Compound, Space group, System, Method, Remark, Result
KAg2NiCl8, P-1, -, r2SCAN+U+rVV10, -, mean atomic volume 25.4 Å³/atom
PdIn32As7P24(11-1) surface, No. 8, -, r2SCAN+rVV10, -, γ_surf 0.79 J/m^2
magnesium metaphosphate (MgP2O6), No. 15, "V_O defect, at (0.03, 0.38, 0.4), Wyckoff 8f", r2SCAN with HSE06 band edges, further charges may be stable, "ZPL energy for electron capture by the +1 charge state 5.71 eV; lattice reorganization energy λ (e⁻ capture, initial q = +1) 2.01 eV; average vibrational quantum for electron capture by a centre of charge +1 89 meV; lower bound on the electron–phonon coupling strength (Huang–Rhys S) for electron capture at defect charge +1 22.6; configuration-coordinate crossing-point barrier for electron capture by the +1 charge state 1.69 eV; emission maximum assuming radiative electron capture by a center of charge +1 3.69 eV"
lithium indate (LiInO2), No. 160, -, TM, -, computed minimum direct band gap 2.197 eV